Calculated properties

optB88-vdW predicts that hexagonal LiNbTe2 (P63/mmc, No. 194) has a unit-cell volume of 184.9 Å³, a number of atoms in the cell of 8 and a volume per atom of 23.12 Å³. PET-MAD-S 1.6 (machine-learned potential) predicts that Al2S2Se (I41md) has a unit-cell volume of 491.8 Å³ and a number of formula units Z of 4. r2SCAN meta-GGA gives monoclinic La8RuSn2 (C2/m, No. 12) a unit-cell volume (Z = 2) of 691.7 Å³ and a volume per atom of 31.44 Å³. PET-OMAD-S+D3(BJ) (machine-learned potential) gives KMgBi (P4/nmm) a unit-cell volume (6 atoms) of 183.4 Å³ and a volume per atom of 30.57 Å³. MACE-MPA-0+D3(BJ) (machine-learned potential) gives hexagonal Al2NP (P-6m2, No. 187) (remark: doubtful: it relaxed to a cell whose proportions differ from the given one's by over 8%) a unit-cell volume of 68.10 Å³, a number of formula units Z of 1 and a volume per atom of 17.02 Å³. DFT (PBEsol) predicts that tetragonal LaPd5Al2 (I4/mmm, No. 139) has a unit-cell volume of 257.8 Å³ and a number of formula units Z of 2. DFT-LDA gives tetragonal Pt2CuAl (P4/mmm, No. 123) a unit-cell volume (Z = 1) of 53.52 Å³. r2SCAN meta-GGA predicts that tetragonal manganese diantimonide (I4/mcm, No. 140) has a unit-cell volume of 267.2 Å³ and a number of atoms in the cell of 12. GFN1-xTB (tight binding) gives monoclinic Ga3P2As (C2/m, No. 12) a unit-cell volume of 578.6 Å³ and a number of atoms in the cell of 24. DFT (PBEsol) gives rhombohedral sodium metaniobate (R3m, No. 160) a unit-cell volume (hexagonal axes) of 185.2 Å³ and a number of atoms in the cell of 15. DFT (PBEsol) predicts that rhombohedral Fe2RuB3 (R32, No. 155) has a unit-cell volume (hexagonal axes) of 156.1 Å³ and a number of formula units Z of 3. r2SCAN meta-GGA gives hexagonal RbSr(CO3)F (P-6m2, No. 187) a unit-cell volume of 116.2 Å³, a number of atoms in the cell of 7 and a volume per atom of 16.60 Å³. r2SCAN meta-GGA predicts that hexagonal ScAuAl (P-62c, No. 190) has a unit-cell volume of 331.0 Å³, a number of atoms in the cell of 18 and a volume per atom of 18.39 Å³. r2SCAN+SOC predicts that hexagonal Ti2S (P63/mmc, No. 194) has a unit-cell volume (Z = 2) of 96.36 Å³. DFT (PBEsol) predicts that cubic indium sesquioxide has a unit-cell volume (Z = 16) of 1053 Å³. HSE06+D3(BJ) predicts that 1T-palladium diselenide has a unit-cell volume (Z = 1) of 55.67 Å³ and a volume per atom of 18.56 Å³. HSE06 hybrid DFT predicts that hexagonal Be5Zr (P6/mmm, No. 191) has a unit-cell volume of 61.83 Å³ and a number of atoms in the cell of 6. r2SCAN meta-GGA predicts that tetragonal GdZrAs (I4/mmm, No. 139) has a unit-cell volume (12 atoms) of 271.7 Å³ and a volume per atom of 22.64 Å³. r2SCAN meta-GGA predicts that hexagonal LaAc3 (P63/mmc, No. 194) has a unit-cell volume of 358.0 Å³ and a number of atoms in the cell of 8. MACE-MPA-0 (machine-learned potential) predicts that tetragonal Ti3CuAl2 (P4/mmm, No. 123) has a unit-cell volume (6 atoms) of 93.44 Å³. MEAM (force field) gives hexagonal CaMg2 (P63/mmc, No. 194) a unit-cell volume of 326.4 Å³ and a number of formula units Z of 4. r2SCAN+rVV10 predicts that tetragonal AgSrTeF (P4/nmm, No. 129) has a unit-cell volume (Z = 2) of 178.1 Å³. r2SCAN meta-GGA predicts that orthorhombic VIr2Al8 (Immm, No. 71) has a unit-cell volume of 328.5 Å³ and a number of atoms in the cell of 22. r2SCANh predicts that triclinic TlAl15Sn8O32 (P1, No. 1) has a unit-cell volume (56 atoms) of 797.4 Å³.